r2SCAN + spin-orbit coupling run on rhombohedral aluminum carbide finished: number density of carriers of each sign without doping at 900 K = 6.6e+15 per cm³
r2SCAN + spin-orbit coupling run on Ba6BiP3 [#11] (remark: The undoped crystal's own electrons and holes change the coefficient by 10 μV/K or more up to 10¹⁸ per cm³ at 600 K and up to 10¹⁹ at 900 K, and the second set's often at heavier doping and lower temperature too. Those values hang on the gap, and on giving electrons and holes the same relaxation time. r2SCAN usually makes a gap too narrow. HSE06 gives these bands a gap of 0.78 eV) finished: number density of carriers of each sign without doping at 300 K = 3.9e+14 per cm³, number density of carriers of each sign without doping at 600 K = 4.1e+17 per cm³, number density of carriers of each sign without doping at 900 K = 5.7e+18 per cm³
HSE06 + spin-orbit coupling run on chalcopyrite CuGaTe2 [I-42d] finished: number density of carriers of each sign without doping at 600 K = 2e+14 per cm³, number density of carriers of each sign without doping at 900 K = 2.5e+16 per cm³
r2SCAN + spin-orbit coupling run on KAg2PS4 [#121] finished: number density of carriers of each sign without doping at 900 K = 1.4e+15 per cm³
HSE06 + spin-orbit coupling run on rock salt scandium nitride [#225] finished: number density of carriers of each sign without doping at 600 K = 8.1e+15 per cm³, number density of carriers of each sign without doping at 900 K = 2.9e+17 per cm³
HSE06 + spin-orbit coupling run on ordered HgSe0.5S0.5 [#122] finished: number density of carriers of each sign without doping at 300 K = 3.9e+17 per cm³, number density of carriers of each sign without doping at 600 K = 2e+18 per cm³, number density of carriers of each sign without doping at 900 K = 5.6e+18 per cm³
HSE06 + spin-orbit coupling run on Sc4O4Se3 [Amm2] finished: number density of carriers of each sign without doping at 900 K = 2.6e+16 per cm³
r2SCAN + spin-orbit coupling run on ordered HgTe0.75S0.25 [#115] (remark: The undoped crystal's own electrons and holes change the coefficient by 10 μV/K or more up to 10¹⁹ per cm³ at 300 K, up to 10²⁰ at 600 K and up to 10²⁰ at 900 K, and the second set's often at heavier doping and lower temperature too. Those values, of which some even have their sign reversed, hang on the gap, and on giving electrons and holes the same relaxation time. r2SCAN usually makes a gap too narrow) finished: number density of carriers of each sign without doping at 300 K = 2.3e+18 per cm³, number density of carriers of each sign without doping at 600 K = 8.6e+18 per cm³, number density of carriers of each sign without doping at 900 K = 1.8e+19 per cm³